Simulation summary

Compound  Symmetry  Case  Theory  Remark  Result  experiment
Zr8Co2CuNi  P422  -  DFT-r2SCAN  without LO-TO splitting  ω_max(Γ) 210 cm-1  -
Ba3Bi(BO3)3  R-3  -  DFT-r2SCAN  -  F_vib including zero-point energy at 50 K 79 meV per atom; F_vib including zero-point energy at 100 K 76 meV per atom; F_vib including zero-point energy at 200 K 63 meV per atom; F_vib including zero-point energy at 298 K 42 meV per atom; F_vib including zero-point energy at 600 K -55 meV per atom; F_vib including zero-point energy at 1000 K -236 meV per atom  -
In4GaAl3Sb8  Cm  substitutional Ge on the Al site (Ge_Al) (site 3 of 3), doped with 16.7% germanium  DFT-PBEsol  -  computed energy separation between the highest filled and lowest empty states 0.000 eV  -
BaSrAu2P2  P-3m1  -  DFT-r2SCAN  -  per-atom electron population of the occupied Ba(5p) states 6.0; barycentre of the filled part of the Ba 5p band referenced to the Fermi energy -14.18 eV; per-atom electron population of the occupied Au(5d) states 9.7; barycentre of the filled part of the Au 5d band referenced to the Fermi energy -5.43 eV; per-atom electron population of the occupied P(3p) states 4.5; barycentre of the filled part of the P 3p band referenced to the Fermi energy -3.37 eV  -
Mg3Rh4Al  Im-3m  -  DFT-r2SCAN  -  TDDFT absorption depth at 30.4 nm 23.0 nm; TDDFT absorption depth at 58.4 nm 8.9 nm; 30.4 nm reflectivity calculated with time-dependent DFT 0.58 %; 58.4 nm reflectivity calculated with time-dependent DFT 9.3 %  -
Sr2Ag2SbP  P-6m2  -  DFT-HSE06  -  computed minimum vertical gap between the valence and conduction bands 0.30 eV; computed band gap with SOC 0.15 eV; computed lowest direct bandgap including spin-orbit interaction 0.15 eV  -
bismuth tetroxide  C2/c  -  DFT-PBEsol  -  ε∞ (isotropic average) 7.426; long-wavelength index of refraction (isotropic average) 2.725  -
ScSn3(110) surface  Cmcm  outermost layer Sc, subsurface Sn  DFT-r2SCAN  -  electron work function 3.78 eV  -
Ge(110) grown on CuInSe2(110)  -  -  r²SCAN+rVV10  this method missed its lab check  conduction-band edge of Ge above that of CuInSe2 0.76 eV  the interface of Ge with CuInSe2: conduction band offset 0.25 eV (Ge's edge is the higher, amorphous Ge on fractured CuInSe2, staggered gaps, photoemission)
YRh4ZnAl2  P4/mmm  -  DFT-r2SCAN  -  Y-4d N(EF) per eV per Y atom 0.13; Rh-4d N(EF) per eV per Rh atom 0.22; Zn-3d N(EF) per eV per Zn atom 0.012; Al-3p N(EF) per eV per Al atom 0.13  -
CsNd2Ag3Te5  Cmcm  -  r²SCAN+rVV10  -  zz component of the Cs electric-field-gradient tensor in its principal axis system 3.67 ×10²¹ V/m²; electric field gradient asymmetry η at the cesium nucleus 0.76; absolute value of the nuclear quadrupole coupling constant of cesium 0.304 MHz; Cs NQR frequency ν_NQR (highest line) 0.061 MHz  -
Tl2CeScSe4  P2/m  -  r²SCAN+rVV10  -  effective density of states for holes at T = 300 K 1.1e+21 cm^-3; VB1–VB2 splitting in the spin channel of the VBM 0.51 eV; energy spacing ΔE between the α- and β-spin valence-band tops 0.50 eV  -
Tl3InSn3S8  R-3m  -  r²SCAN+rVV10  -  R at λ = 450 nm 29 %; R at λ = 550 nm 29 %; R at λ = 633 nm 31 %; R at λ = 650 nm 30 %  -
C6H8N8O8  C2/m  under an applied pressure of 4.5 GPa  HSE06+D3  -  computed band gap 1.48 eV  -
EuPSe3  P2_1/c  -  r²SCAN+rVV10  -  one-dimensional rms displacement of Eu atoms at 298 K 0.119 Å; one-dimensional rms displacement of P atoms at 298 K 0.099 Å; one-dimensional rms displacement of Se atoms at 298 K 0.115 Å  -
Fe4Ir2GaSi  P-4m2  -  DFT-r2SCAN  -  per-atom electron population of the occupied Fe(3d) states 6.7; barycentre of the filled part of the Fe 3d band referenced to the Fermi energy -2.76 eV; per-atom electron population of the occupied Ir(5d) states 8.1; barycentre of the filled part of the Ir 5d band referenced to the Fermi energy -3.74 eV; per-atom electron population of the occupied Ga(4s) states 1.2; barycentre of the filled part of the Ga 4s band referenced to the Fermi energy -8.15 eV  -
Y4AsSb3  Cmmm  -  DFT (LDA)  -  enthalpy of formation -1.35 eV per atom  -
MnGa2TeSe3  P1  -  r²SCAN+rVV10 shifted to the HSE06 gap  -  index of refraction at 589 nm along a principal axis tilted 52° from a 2.88; real part of the refractive index at 589 nm with the electric field 20° off the b axis 2.90; refractive index at 589 nm at 22° to the c axis 2.94  -
Sr3PtZn  P2_1/m  -  DFT-r2SCAN  -  lightness (L*) 73; redness (a*) 7; yellowness (b*) 9; C*ab 12  -
Sr2InSnN  P2_1/m  -  r²SCAN+rVV10  -  enthalpy of formation -0.68 eV per atom  -
AlGaN2(100) [wurtzite (11-20)] grown on TiS3(001)  -  -  r²SCAN+rVV10 with HSE06 band edges  -  valence-band edge of AlGaN2 above that of TiS3 -0.37 eV; conduction-band edge of AlGaN2 above that of TiS3 2.93 eV  -
A-site-ordered perovskite YCu3Mn4O12  Im-3  -  r²SCAN+U  -  unscreened free-electron (Drude) plasma energy 2.04 eV; total solar absorptance of an opaque surface 74 %; luminous transmittance of a 10 nm thick film 59 %; interband ε2 averaged over 800–2500 nm 2.6  -
YBiO3  C2/c  -  r²SCAN shifted to the HSE06 gap  -  direct absorption onset at α = 1 μm⁻¹ 4.42 eV; computed excess of the optical onset over the energy gap 0.19 eV; direct absorption onset at α = 10 μm⁻¹ 4.75 eV; direct-transition absorption coefficient α(589 nm) 0.00 per μm; ideal PCE at 0.5 μm absorber thickness (direct transitions only) 0.0 %  -
Ba2Zn5Si3  P4mm  -  DFT-r2SCAN  -  resistivity–mean free path product along the worst axis 59.1 ×10⁻¹⁶ Ω m²  -